Computed values

| formula | space group | case | theory | remark | result |
|---|---|---|---|---|---|
| Al2Se3 | Cc | - | diffusion Monte Carlo on cohesion (with LDA's fixed nodes, against r2SCAN) | - | DMC correction to the cohesive energy 0.06 eV per atom |
| Fe6Ge6Ti | P6/mmm | sulfur dissolved at low concentration | r2SCAN meta-GGA | it replaces Ge; with a chemical potential of 0.0 eV for the replaced atom | heat of solution with respect to the pure elemental solute -0.06 eV |
| Ni4IrPd | P4/mmm | - | r2SCAN meta-GGA | - | ε1 at 633 nm -20; Im(ε) at 633 nm 21 |
| InNb3 | Cmcm | - | r2SCAN meta-GGA | - | elastic constant C11 202 GPa; elastic constant C12 115 GPa; elastic constant C13 141 GPa; elastic constant C22 263 GPa; elastic constant C23 81.1 GPa; elastic constant C33 274 GPa |
| O12Pm6U | R-3 | - | r2SCAN shifted to the HSE06 gap | - | refractive index for 589 nm light polarised normal to the c axis 2.04; real part of the refractive index for E ∥ c at 589 nm 1.99 |
| GeHfMo | Pnma | (010) biaxial strain, ε = -1% | HISS | - | density of states within about 0.4 eV of the Fermi energy 0.278 states/eV per atom; strain-induced change in total energy 2.808 meV atom⁻¹; average in-plane stress (tensile positive) -2.847 GPa |
| PbTe(100) covered by BaTe(100) | - | - | r2SCAN+rVV10 | - | work of separation 0.437 J/m2; d_min (film–substrate) 3.45 Å; interface dipole (ID) -0.590 eV |
| Se5SnY5 | C2/m | - | r2SCAN+rVV10 | - | plasma frequency 2.68 eV; r.m.s. Fermi speed 6.12 ×10⁵ m/s; resistivity–mean free path product (ρλ) 42.8 ×10⁻¹⁶ Ω m²; plasma frequency along the direction where it is lowest 2.37 eV; maximum plasma frequency 3.12 eV; ρλ product along the best axis 32.6 ×10⁻¹⁶ Ω m² |
| TiMoTaC3 | P3m1 | -3% uniaxial strain along [0001] | HSE06 hybrid DFT | - | calculated energy band gap 0.00 eV |
| CuRu2Ti3 | P4/mmm | - | DFT-LDA | doubtful: it includes the strain energy of another functional's geometry | formation enthalpy -0.49 eV per atom |
| Cs2F5IMoO4 | Cmc21 | - | r2SCAN meta-GGA | - | avg. Bader charge (Cs) 0.94 e; avg. Bader charge (Mo) 2.90 e; avg. Bader charge (I) 2.88 e; avg. Bader charge (O) -1.01 e; avg. Bader charge (F) -0.73 e |
| In2Ta3Te6 | R32 | - | r2SCAN+rVV10 | - | Te 5s-band center vs. EF (occupied states) -11.66 eV; Te 5p electron count per atom (filled states) 4.2; Te 5p-band center vs. EF (occupied states) -3.32 eV |
| F7KSc2 | Cmmm | potassium vacancy, growth conditions giving the lowest defect formation energy | r2SCAN with HSE06 band edges | further charges may be stable | defect formation enthalpy with the Fermi energy at midgap -0.72 eV |
| Al3Ga2Zn2 | P-1 | - | r2SCAN meta-GGA | - | absorption cross section per unit volume of a small sphere in water from 400 to 700 nm 4.9 μm²/μm³; absorption cross section per unit volume of a small sphere in water from 700 to 1350 nm 1.4 μm²/μm³ |
| Mn2NbZr | P4/mmm | - | r2SCAN meta-GGA | - | wavelength of the dip in reflectivity 400 nm; reflectance R(λ_dip) 44 % |
| B4Mn2Nb | Immm | - | r2SCAN meta-GGA | - | interband imaginary permittivity ε″ at 3 eV 14; interband imaginary permittivity ε″ at 5 eV 10 |
| AlB3O7Sr | Cmme | (221) surface, terminated by a half-occupied layer of O over a half-occupied layer of O and BO, from the bulk band edges | HSE06 hybrid DFT | - | surface ionization energy 8.56 eV |
| C4H5LiO2 | C2/c | (100) surface, terminated by H over HC, from the bulk band edges | r2SCAN+rVV10 | - | surface ionization energy 5.65 eV |
| O2PdRb2 | Immm | - | r2SCANh | - | calculated energy band gap 2.47 eV |
| Au3Pt | P4/mmm | (110) surface, 4.1 Å thick film | TM | - | vacuum work function 5.48 eV |
| AlAuLaZn2 | Imm2 | - | DFT (PBEsol) | - | lowest q = 0 optical phonon frequency ν_opt (minus sign if imaginary) 63.74 1/cm; dimensionless electron–phonon coupling λel-ph 0.617; mean free path le of conduction electrons at room temperature 4.409 nm |
| NbPt4Rh | C2/m | - | r2SCAN meta-GGA | - | elastic constant C11 427 GPa; elastic constant C12 199 GPa; elastic constant C13 188 GPa; elastic constant C22 416 GPa; elastic constant C23 188 GPa; elastic constant C33 455 GPa |
| La2Cu2Ge2NH | P-4m2 | - | r2SCAN meta-GGA | - | calculated energy band gap 0.00 eV |
| La2S3Se | Imm2 | - | HSE06 hybrid DFT | - | formation enthalpy -2.02 eV per atom |
| FeIr2O12Sr6 | C2/m | - | r2SCAN+U | metallic, and in good metals electrons carry most of the heat | ratio of bulk to shear moduli (K/G) 1.93; vl 5.96 km s⁻¹; speed of sound (transverse waves) 3.30 km s⁻¹; average sound speed v_avg 3.68 km s⁻¹; TD 456 K; minimum phonon thermal conductivity 1.2 W/(m K) |
| AuHfPdTi | P4mm | - | r2SCAN meta-GGA | - | DOS(EF) 0.53 per eV per atom |
| α-quartz-type FePO4 | P3121 | - | r2SCAN+U | without LO-TO splitting | top zone-centre optical mode 1161 1/cm |
| ZnIn2GeN4 | I-42m | at 300 K | r2SCAN meta-GGA | - | third- to second-order force ratio F3/F2 in percent at classical thermal displacements 15; 4ph percentage of the scattering rate of heat-carrying modes 4; off-diagonal contribution to lattice thermal conductivity in percent 0.00 |
| BaO8Te3 | C2/c | - | r2SCAN meta-GGA | - | ratio of bulk to shear moduli (K/G) 1.46; vl 3.64 km s⁻¹; speed of sound (transverse waves) 2.18 km s⁻¹; average sound speed v_avg 2.41 km s⁻¹; TD 286 K; minimum phonon thermal conductivity 0.70 W/(m K) |
| CdGeRb2Se4 | I-4 | - | r2SCAN meta-GGA | - | calculated direct band gap 1.973 eV |
| AlMnS7Sm3 | P63 | - | r2SCAN meta-GGA | 4f levels left out | hull distance 0.0 meV atom⁻¹; density ρ 4.86 g/cm3; total magnetization excluding 4f moments 0.00 μB per formula unit |
| CdGeYb | P-62m | - | r2SCAN meta-GGA | - | avg. Bader vol. (Yb) 17.5 Å^3; avg. Bader vol. (Cd) 22.2 Å^3; avg. Bader vol. (Ge) 27.0 Å^3 |